Calculated properties

According to r2SCAN, YZnAl₂ in Cmcm, no. 63 has a reflectance (450 nm) of 57 %, a reflectance (550 nm) of 52 %, a reflectance (633 nm) of 55 % and a reflectance (650 nm) of 55 %.
At the r2SCAN level, Ni₆Ge₂As in P-62m, no. 189 shows an elastic constant (C11) of 267 GPa, an elastic constant (C12) of 142 GPa, an elastic constant (C13) of 173 GPa, an elastic constant (C33) of 172 GPa and an elastic constant (C44) of 80.5 GPa.
At the r2SCAN level, NZP-type RbTi₂(PO₄)₃ shows an electron mass (in the ab plane) of 11 m_e and an electron mass (along c) of 8.0 m_e.
According to HSE06+SOC, NaCuTe in P4/nmm, no. 129 has a undoped carriers of each sign (900 K) of 1.9e+15 per cm³.
According to PBEsol, PbS in P21/m (at 3 GPa) (remark: doubtful) has a static dielectric constant of 33. In experiments on PbS (rock salt, Fm-3m) at ambient pressure, the static permittivity is 170 (300 K).
At the r2SCAN level, Ni₅Cu₂Au₂ in Immm, no. 71 ((001) in-plane biaxial strain of +2%) shows a density of states within about 0.2 eV of the Fermi level of 0.928 states/eV per atom, a spin polarisation near the Fermi level of -65.42 % and a largest spin moment on one atom of 0.621 μB.
According to PBEsol, L12 VRh₃ (uniaxially strained by +1.5% along [111]) has a calculated band gap of 0.0 eV.
According to HSE06, ordered Hf₀.₅Zr₀.₅Ni₂Al in P-6m2, no. 187 has a calculated band gap of 0.0 eV.
According to HSE03, In₅N₂PSb₂ in Cm, no. 8 has a volume of 24 Å³ per atom.
According to r²SCAN+rVV10, CsY₁₀C₄I₁₈ in P-1, no. 2 has a mean Bader basin volume (Cs) of 42.3 Å³, a mean Bader basin volume (Y) of 15.9 Å³, a mean Bader basin volume (C) of 16.3 Å³ and a mean Bader basin volume (I) of 47.0 Å³.
According to r²SCAN+rVV10 shifted to the HSE06 gap, Rb2NpSnSe4 in P2/m has a refractive index at long wavelengths of 2.72, an electronic permittivity of 7.39, a refractive index at 589 nm of 2.65, a birefringence at long wavelengths of 0.608, a birefringence at 589 nm of 0.170 and an onset of direct absorption at 1 per μm of 1.06 eV.
According to r2SCAN, the Sr₂LuBiO₆ (10-1) surface in P2₁/c, no. 14 has a surface energy of 1.3 J/m².
According to r²SCAN+rVV10, Pt₃AlO₈ in R-3m, no. 166 has a bulk modulus of 88 GPa.
At the HSE06 level, a statistically disordered mixed crystal of ZrS₁.₇₄₄O₀.₂₅₆ in P-3m1, no. 164 shows a gaps to the conduction edge at other points (M) of 2.12 eV, a gaps to the conduction edge at other points (near k = (0, 0.35, 0.33)) of 2.16 eV and a gaps to the conduction edge at other points (near k = (0, 0.26, 0.2)) of 2.41 eV.
At the HSE06 level, PrBi₂O₄Br in P4/mmm, no. 123 shows an electronic permittivity of 5.20, a refractive index of 2.28, a birefringence of 0.187, a reflectance below the gap of 0.152 and an electronic polarisability of 20.5 Å³ per formula unit.
At the HISS level, a neutral Pd-on-Pt antisite (next to 5 Ge, 2 Pd, 2 Pt and 1 Si) in Pd3Pt5Si2Ge6 in Pm (32-atom cell) shows a density of states within about 0.4 eV of the Fermi level of 0.215 states/eV per atom.
At the r2SCAN level, Rb₆CrF₁₂ in P-1, no. 2 shows a hole density of states mass of 23 m_e and an effective density of valence states at 300 K of 2.8e+21 per cm³.
According to r2SCAN, BaMg(CO₃)₂ in R-3, no. 148 has a field gradient Vzz (Ba) of 4.97 ×10²¹ V/m², a field gradient's asymmetry (Ba) of 0.00, a quadrupole coupling size (Ba) of 28.3 MHz, a highest NQR line (Ba) of 14.2 MHz, a field gradient Vzz (Mg) of 0.16 ×10²¹ V/m² and a field gradient's asymmetry (Mg) of 0.00.
At the r2SCAN level, PtPbF6 in R-3 (on the lattice of NiPbF6) shows a lowest optical phonon at the zone centre (negative if imaginary) of 79.83 cm⁻¹.
At the r²SCAN+rVV10 with HSE06 band edges level, the cubic CaTe(100)/tetragonal HgCdTe₂(001) [zincblende (100)] interface shows a valence offset (film less substrate) of -0.22 eV and a conduction offset (film less substrate) of 1.37 eV.
At the r²SCAN+rVV10 level, a film of γ-AgI(100) on orthorhombic Te₂SO₇(010) shows a work of separation of 0.365 J/m², a shortest distance across of 2.59 Å and an interface dipole of 0.436 eV.
At the r²SCAN shifted to the HSE06 gap level, CaEu(CN₂)Br₂ in Cm, no. 8 shows an onset of direct absorption at 1 per μm of 3.42 eV, a calculated onset above band gap of 0.14 eV, an onset of direct absorption at 10 per μm of 3.52 eV, a direct absorption at 589 nm of 0.00 per μm and an efficiency of an ideal solar cell 0.5 μm thick by direct absorption of 1.6 %.
According to r2SCAN, the Ca(SCN)₂ (100) surface in C2/c, no. 15 has a surface energy of 0.2 J/m².
According to r²SCAN, of the electrons alone, at long wavelengths, Cu₂GeTeS₂ in Imm2, no. 44 has a birefringence of 0.036 and a refractive index of 3.452.